With r2SCAN, we obtain for Cu4ZrSe4 (I-42m) a strongest infrared line of 297 cm-1, a strongest infrared line's intensity of 306 km/mol, a total infrared intensity of 580 km/mol and a highest polar longitudinal frequency of 305 cm-1.
Calculations on KNdTe4 (P4/nbm) with r2SCAN+rVV10 and r2SCAN yield a strongest infrared line of 131 cm-1, a strongest infrared line's intensity of 399 km/mol, a total infrared intensity of 565 km/mol and a highest polar longitudinal frequency of 173 cm-1.
With r2SCAN and HSE06, we obtain for CaCuO2 (Cmcm) a strongest infrared line of 520 cm-1, a strongest infrared line's intensity of 745 km/mol, a total infrared intensity of 2262 km/mol and a highest polar longitudinal frequency of 697 cm-1.
Calculations on Zn2In2S5 (P63mc) with r2SCAN+rVV10 and r2SCAN yield a strongest infrared line of 229 cm-1, a strongest infrared line's intensity of 816 km/mol, a total infrared intensity of 3113 km/mol and a highest polar longitudinal frequency of 410 cm-1.
With r2SCAN, we obtain for Ca2Al2Sn2O9 (Pbcn) a strongest infrared line of 550 cm-1, a strongest infrared line's intensity of 845 km/mol, a total infrared intensity of 10106 km/mol and a highest polar longitudinal frequency of 908 cm-1.
With r2SCAN+rVV10 and r2SCAN, we obtain for BiSnBS4 (P21) a strongest infrared line of 859 cm-1, a strongest infrared line's intensity of 836 km/mol, a total infrared intensity of 3310 km/mol and a highest polar longitudinal frequency of 900 cm-1.
With r2SCAN+U+rVV10 and HSE06, we obtain for K2WCl6 (C2/m) a strongest infrared line of 315 cm-1, a strongest infrared line's intensity of 246 km/mol, a total infrared intensity of 1108 km/mol and a highest polar longitudinal frequency of 344 cm-1.
Calculations on Ba7Ti2Ta4O21 (R-3m) with r2SCAN yield a strongest infrared line of 199 cm-1, a strongest infrared line's intensity of 12227 km/mol, a total infrared intensity of 41519 km/mol and a highest polar longitudinal frequency of 867 cm-1.
With r2SCAN+U and HSE06, we obtain for Co2V2O5(SeO3)2 (P21/m) a strongest infrared line of 527 cm-1, a strongest infrared line's intensity of 2940 km/mol, a total infrared intensity of 13514 km/mol and a highest polar longitudinal frequency of 986 cm-1.
Calculations on SrCu2SiS4 (I-42m) with r2SCAN yield a strongest infrared line of 521 cm-1, a strongest infrared line's intensity of 1012 km/mol, a total infrared intensity of 2525 km/mol and a highest polar longitudinal frequency of 552 cm-1.
With r2SCAN, we obtain for natrotantite (Na2Ta4O11) a strongest infrared line of 319 cm-1, a strongest infrared line's intensity of 3708 km/mol, a total infrared intensity of 26579 km/mol and a highest polar longitudinal frequency of 897 cm-1.
With r2SCAN+U and HSE06, we obtain for CuFeF6 (R-3) a strongest infrared line of 525 cm-1, a strongest infrared line's intensity of 1563 km/mol, a total infrared intensity of 3483 km/mol and a highest polar longitudinal frequency of 655 cm-1.
Calculations on Sr3GdRhO6 (R-3c) with r2SCAN and HSE06 yield a strongest infrared line of 473 cm-1, a strongest infrared line's intensity of 1591 km/mol, a total infrared intensity of 6595 km/mol and a highest polar longitudinal frequency of 595 cm-1.
With r2SCAN, we obtain for ullmannite-type IrSbS a strongest infrared line of 213 cm-1, a strongest infrared line's intensity of 266 km/mol, a total infrared intensity of 555 km/mol and a highest polar longitudinal frequency of 358 cm-1.
Calculations on tetragonal BaC2 (I4/mmm) with r2SCAN yield a strongest infrared line of 163 cm-1, a strongest infrared line's intensity of 591 km/mol, a total infrared intensity of 876 km/mol and a highest polar longitudinal frequency of 309 cm-1.
Calculations on SrLa2ZrO6 (R3) with r2SCAN yield a strongest infrared line of 312 cm-1, a strongest infrared line's intensity of 4057 km/mol, a total infrared intensity of 9819 km/mol and a highest polar longitudinal frequency of 625 cm-1.
With r2SCAN, we obtain for Ba3SrMg2Te2O12 (R3m) a strongest infrared line of 643 cm-1, a strongest infrared line's intensity of 2497 km/mol, a total infrared intensity of 13277 km/mol and a highest polar longitudinal frequency of 747 cm-1.
With r2SCAN, we obtain for CsNa2Be6(BO3)5 (C2) a strongest infrared line of 1308 cm-1, a strongest infrared line's intensity of 2454 km/mol, a total infrared intensity of 22758 km/mol and a highest polar longitudinal frequency of 1479 cm-1.
Calculations on Li(NH3)B3H8 (Cc) with r2SCAN+rVV10 and r2SCAN yield a strongest infrared line of 2497 cm-1, a strongest infrared line's intensity of 622 km/mol, a total infrared intensity of 3344 km/mol and a highest polar longitudinal frequency of 3555 cm-1.
With r2SCAN and HSE06, we obtain for Ag7AlF12 (P-1) a strongest infrared line of 545 cm-1, a strongest infrared line's intensity of 936 km/mol, a total infrared intensity of 5656 km/mol and a highest polar longitudinal frequency of 598 cm-1.
Calculations on Li5TaO5 (C2/c) with r2SCAN yield a strongest infrared line of 654 cm-1, a strongest infrared line's intensity of 876 km/mol, a total infrared intensity of 6698 km/mol and a highest polar longitudinal frequency of 845 cm-1.
With r2SCAN, we obtain for pyrochlore Nd2Zr2O7 a strongest infrared line of 327 cm-1, a strongest infrared line's intensity of 7331 km/mol, a total infrared intensity of 13382 km/mol and a highest polar longitudinal frequency of 667 cm-1.
Calculations on Mg3Ta2O8 (Cmce) with r2SCAN yield a strongest infrared line of 752 cm-1, a strongest infrared line's intensity of 1421 km/mol, a total infrared intensity of 8712 km/mol and a highest polar longitudinal frequency of 892 cm-1.
With r2SCAN+U and HSE06, we obtain for Ag2NiGaF7 weberite a strongest infrared line of 517 cm-1, a strongest infrared line's intensity of 324 km/mol, a total infrared intensity of 2309 km/mol and a highest polar longitudinal frequency of 585 cm-1.